Calculated properties

potassium hafnium oxide (K₂Hf₂O₅) (Pnna); DFT (r2SCAN); electronic contribution to the dielectric constant 3.45; ε_0 − ε_∞ 13.3; RI 1.86; n_max − n_min 0.092; reflectance in the transparent region below the gap 0.090; electronic dipole polarizability 14.5 Å³ per formula unit
NpH₂F₄ (P2/m); r2SCAN+rVV10; mean Bader basin volume V_Bader of Np 15.7 Å3; mean Bader basin volume V_Bader of H 9.1 Å3; mean Bader basin volume V_Bader of F 14.8 Å3
calcium phosphide (CaP₇) (P2₁/c), (101̄) face, Ca-terminated, with 2 P beneath; DFT (r2SCAN); surface energy γ 0.67 J/m2
Y-Ti-Rh compound YTi₂Rh₃ (P4/mmm); DFT (r2SCAN); yttrium 4d density of states at the Fermi energy per eV per yttrium atom 0.76; titanium 3d density of states at the Fermi energy per eV per titanium atom 0.65; rhodium 4d density of states at the Fermi energy per eV per rhodium atom 0.38
Ti-V-W-Mn compound TiVWMn (F4̄3m); DFT (r2SCAN); ε_2^inter(3 eV) 21; ε_2^inter(5 eV) 16
W-Mo compound W₃Mo₁₃ (Amm2); DFT (r2SCAN); ε_2^inter(3 eV) 24; ε_2^inter(5 eV) 25
RhGeTe₃ (R3̄), fluorine replacing tellurium; r2SCAN+rVV10 with HSE06 band edges (remark: further charges may be stable); zero-phonon line for electron capture in charge state 0 0.30 eV; reorganisation energy λ for electron capture by a centre of charge 0 0.34 eV
H (P6₃/mmc); sX-LDA; lowest zone-center optical phonon frequency (negative if imaginary) -202.3 1/cm
Sc-Ga compound ScGa₂ (Cmmm), (110) face, terminated by a half-occupied layer of Ga, with Ga and Sc beneath; DFT (r2SCAN); Ga surface-atom displacement along the outward normal, referenced to the slab center 0.00 Å
rhodium chromium antimonide (Rh₂CrSb) (I4/mmm); DFT (r2SCAN); mean Bader basin volume V_Bader of Rh 16.7 Å3; mean Bader basin volume V_Bader of Cr 10.5 Å3; mean Bader basin volume V_Bader of Sb 17.1 Å3
Y4Te3S4 (C2/m); r2SCAN+rVV10; m_e* at 2° from [101̄] 0.15 m_0; m_e*[010] 2.7 m_0; m_e* at 2° from [101] 4.6 m_0
LuTa3O9 (Pnma); DFT (r2SCAN); O 2p orbital occupancy per atom 4.9; DOS-weighted average of E − E_VBM over occupied O 2p states -2.89 eV
KCeSiSe₄ (P2₁); r2SCAN+rVV10; Se 4p orbital occupancy per atom 4.6; DOS-weighted average of E − E_VBM over occupied Se 4p states -2.84 eV
lead manganese neptunium oxide (PbMnNpO₅) (P1̄); r2SCAN+U; m_h* at 13° from [011̄] 3.9 m_0; m_h* at 6° from [011] 8.5 m_0; hole effective mass m_h* at 11° from the (100) normal 9.6 m_0
calcium nickel carbide (Ca₄Ni₃C₅) (C2/m); HSE06 + SOC; σ/τ (undoped, 300 K) 46 ×10¹⁸ per Ω m s; σ/τ (undoped, 600 K) 46 ×10¹⁸ per Ω m s; σ/τ (undoped, 900 K) 48 ×10¹⁸ per Ω m s
Ti6CBr12 (P-1); r2SCAN+U+rVV10; Ti–C nearest-neighbor distance 2.14 Å; Ti–Br nearest-neighbor distance 2.52 Å
silver vanadium oxide (AgV₂O₆) (C2/c); r2SCAN+U; total magnetic moment per atom 0.00 μ_B/atom
PtSi(100) (Pnma) on a CaMg₂As₂(0001) (P3̄m1) substrate; r2SCAN+rVV10; shortest distance across the interface 2.38 Å; interface dipole barrier 1.80 eV
Ni2F5 (C2/c); hybrid DFT (HSE06); largest local magnetic moment (spin contribution) 1.472 μ_B
Er(0001) (P6₃/mmc)/SrCuAs(101̄0) (P6₃/mmc) interface; r2SCAN+rVV10 with HSE06 band edges (remark: this method failed a lab check: a barrier's change between two metals on one substrate; 4f levels left out); electron Schottky barrier 0.512 eV; hole Schottky barrier 0.0122 eV
Mn-Rh compound Mn₂Rh (I4/mmm), (001) face; DFT (r2SCAN); electron work function 3.68 eV
AgAlS2 (Pna21), at 300 K; DFT (r2SCAN); median phonon mean free path for heat conduction 14 nm; median velocity of the phonons responsible for heat conduction 1.8 km s⁻¹; κ-weighted median phonon relaxation time 9.4 ps
Sr₂Cu₄GeP₃ (P4̄m2); DFT (r2SCAN); lightness (L*) 65; a* 10; b* value 1; C* 10
Lu3Si5 on 6H-SiC(0001); DFT (r2SCAN); interface energy 1.31 J/m2